Computed values

Compound & Symmetry & Functional & Result \\
\hline
orthorhombic CuY$_2$Si$_3$ & Fmmm & DFT (r2SCAN) & real part of the dielectric constant at a wavelength of 633 nm 5.2; imaginary part of the dielectric function at 633 nm 27 \\
hexagonal InPd & P6/mmm & DFT (r2SCAN) & density of states N(E) averaged over approximately E$_F$ ± 0.2 eV 0.414 states/eV per atom; polarization-averaged intraband plasma energy 5.673 eV; Drude plasma frequency for light polarized in the basal plane 3.566 eV; unscreened plasma frequency along c 8.433 eV; ⟨ρλ⟩ (orientational average) 13.67 10⁻¹⁶ Ω m²; product of resistivity and electron mean free path in the ab plane 26.80 10⁻¹⁶ Ω m² \\